Pa2UBi [P4/mmm] by r²SCAN -> unit cell volume 100.0 Å³, number of formula units Z 1, volume per atom 25.00 Å³